Simulation summary

crystal  space group  case  method  result
W2Mo  Cmcm  -  PBEsol+DMFT  electronic heat capacity coefficient γ 3.648 mJ/(mol K²)
Fe3NiRh2  Cmmm  -  DFT (r2SCAN)  energy above hull 79 meV/atom; cohesive energy 5.05 eV/atom; states at Fermi level 0.82 per eV per atom; unenhanced Sommerfeld coefficient 11.58 mJ/(mol K²); density 9.32 g/cm³
CoGe2LaNi  I-4m2  -  DFT (r2SCAN)  energy above hull 6 meV/atom; cohesive energy 4.86 eV/atom; states at Fermi level 0.44 per eV per atom; unenhanced Sommerfeld coefficient 5.25 mJ/(mol K²); density 7.67 g/cm³
CsNiS3Ta  P21/m  -  DFT (r2SCAN)  energy above hull 15 meV/atom; cohesive energy 4.86 eV/atom; states at Fermi level 0.08 per eV per atom; unenhanced Sommerfeld coefficient 1.14 mJ/(mol K²); density 5.73 g/cm³; formation energy with spin-orbit coupling -1.169 eV/atom
Er2Mo3Si4  P21/c  -  DFT (r2SCAN)  energy above hull 6 meV/atom; states at Fermi level 0.31 per eV per atom; unenhanced Sommerfeld coefficient 6.48 mJ/(mol K²); density 8.23 g/cm³
BaCd2P2  P-3m1  -  r²SCAN+rVV10  isochoric heat capacity (50 K) 48.5 J/(mol K); isochoric heat capacity (100 K) 84.5 J/(mol K); isochoric heat capacity (200 K) 110.5 J/(mol K); isochoric heat capacity (298 K) 118.0 J/(mol K); isochoric heat capacity (600 K) 123.0 J/(mol K); isochoric heat capacity (1000 K) 124.0 J/(mol K)
CoIr2Pt  P4mm  -  DFT (r2SCAN)  energy above hull 86 meV/atom; cohesive energy 6.15 eV/atom; states at Fermi level 1.01 per eV per atom; unenhanced Sommerfeld coefficient 9.52 mJ/(mol K²); density 19.26 g/cm³; formation energy with spin-orbit coupling 0.016 eV/atom
CMgPdRh2  P4/mmm  -  DFT (r2SCAN)  energy above hull 59 meV/atom; cohesive energy 5.11 eV/atom; states at Fermi level 0.16 per eV per atom; unenhanced Sommerfeld coefficient 1.90 mJ/(mol K²); density 8.62 g/cm³
S2V  P42/mnm  sheared by +1.12% between the [001] and [110] axes  PBEsol+DMFT  electronic heat capacity coefficient γ 9.372 mJ/(mol K²)
linzhiite (FeSi2)  -  -  PBEsol+DMFT  electronic heat capacity coefficient γ 2.454 mJ/(mol K²)
ordered Sr0.5Ca0.5Ga  Amm2  -  DFT (r2SCAN)  energy above hull 24 meV/atom; cohesive energy 2.88 eV/atom; states at Fermi level 0.62 per eV per atom; unenhanced Sommerfeld coefficient 2.94 mJ/(mol K²); density 3.83 g/cm³
CuS2  C2/m  -  r²SCAN+rVV10, harmonic, at constant volume  harmonic heat capacity at 298 K by r2SCAN 67.5 J/(mol K)
IrMn  P4/mmm  -  PBEsol+DMFT  electronic heat capacity coefficient γ 21.70 mJ/(mol K²)
CrCoRh  Cmcm  -  DFT (r2SCAN)  energy above hull 163 meV/atom; cohesive energy 4.49 eV/atom; states at Fermi level 0.84 per eV per atom; unenhanced Sommerfeld coefficient 5.94 mJ/(mol K²); density 9.29 g/cm³
AlGa2PSb2  Imm2  -  DFT (PBEsol)  lowest optical phonon at the zone centre (negative if imaginary) 50.82 cm⁻¹; mean linear thermal expansion coefficient at 300 K 4.573 10⁻⁶/K; mean Grüneisen parameter at 300 K 0.563; heat capacity at constant pressure at 300 K 138.00 J/(mol K); entropy at 298.15 K 200.88 J/(mol K)
CrCo6Sn  P4/mmm  -  PBEsol+DMFT  electronic heat capacity coefficient γ 38.376 mJ/(mol K²)
Ag3CrS4  Fmm2  -  PBEsol+DMFT  electronic heat capacity coefficient γ 26.152 mJ/(mol K²)
Pd2SbSc  Pmmn  -  DFT (r2SCAN)  energy above hull 78 meV/atom; cohesive energy 4.57 eV/atom; states at Fermi level 0.12 per eV per atom; unenhanced Sommerfeld coefficient 1.16 mJ/(mol K²); density 8.91 g/cm³; formation energy with spin-orbit coupling -0.869 eV/atom
NiPTa2  Amm2  -  DFT (r2SCAN)  energy above hull 30 meV/atom; cohesive energy 6.72 eV/atom; states at Fermi level 0.39 per eV per atom; unenhanced Sommerfeld coefficient 3.68 mJ/(mol K²); density 13.16 g/cm³; formation energy with spin-orbit coupling -0.729 eV/atom
CuDy2O4  I4/mmm  -  PBEsol+DMFT  electronic heat capacity coefficient γ 3.773 mJ/(mol K²)
As2CuSb  I-42d  -  r²SCAN+rVV10  energy above hull 67 meV/atom; cohesive energy 3.20 eV/atom; states at Fermi level 0.09 per eV per atom; unenhanced Sommerfeld coefficient 0.84 mJ/(mol K²); density 5.83 g/cm³; formation energy with spin-orbit coupling 0.062 eV/atom
Ni5Zn2Sn  I4/mmm  -  r²SCAN, harmonic, at constant volume  harmonic heat capacity at 298 K by r2SCAN 187.2 J/(mol K)
CdIn2SiO6  R-3  -  PET-OMAD-S (machine-learned potential)  lowest optical phonon at the zone centre (negative if imaginary) 120.7 cm⁻¹; mean linear thermal expansion coefficient at 300 K 5.734 10⁻⁶/K; mean Grüneisen parameter at 300 K 0.951; heat capacity at constant pressure at 300 K 190.9 J/(mol K); entropy at 298.15 K 196.4 J/(mol K)
Co2Ni3Cu2  I4mm  (100) surface, 6.1 Å film  PBEsol+DMFT  electronic heat capacity coefficient γ 174.23 mJ/(mol K²)